Computed values

r2SCAN meta-GGA predicts that W2Mo (Cmme) has a cell volume V (12 atoms) of 190.6 Å³. HSE06 hybrid DFT gives GeSiTa₂Ti₂ (P4mm, No. 99) a conventional cell volume of 94.59 Å³ and a number of formula units Z of 1. r2SCAN meta-GGA predicts that GaO₆Si₂Tl (I4₁/a, No. 88) has a unit-cell volume of 2451 Å³ and a number of formula units Z of 16. AM05 gives Br₄CsKPd (I4̄m2, No. 119) a unit cell volume (14 atoms) of 565.8 Å³ and a volume per atom of 40.42 Å³. PBE+U gives Gd₂Ge₃N₄O₃ (P4̄2₁m, No. 113) a cell volume V of 327.6 Å³, a number of atoms in the cell of 24 and a volume per atom of 13.65 Å³. r2SCAN meta-GGA predicts that As₂Pd₇Se₂ (C2/m, No. 12) has a conventional cell volume of 382.8 Å³ and a number of formula units Z of 2. r2SCAN+rVV10 predicts that BeSb₂ (I4₁/amd, No. 141) has a unit-cell volume of 309.6 Å³ and a number of atoms in the cell of 12. r2SCAN meta-GGA gives Ba₂Li₃P₃Sr (R32, No. 155) a unit cell volume (hexagonal axes) of 661.5 Å³, a number of atoms in the cell of 27 and a volume per atom of 24.50 Å³. r2SCAN meta-GGA gives AlPd₂Zr (P6₃/mmc, No. 194) a unit-cell volume (8 atoms) of 136.6 Å³. HSEsol gives Mg₂O₇Ta₂ (C2/m, No. 12) a conventional cell volume (22 atoms) of 292.7 Å³ and a volume per atom of 13.31 Å³. r2SCAN+SOC predicts that V2PdSi2 (Immm) has a volume of the unit cell of 136.2 Å³ and a number of atoms in the cell of 10. HISS predicts that Al₃As₂B₃Sb₄ (P3m1, No. 156) has a unit cell volume (Z = 1) of 256.3 Å³.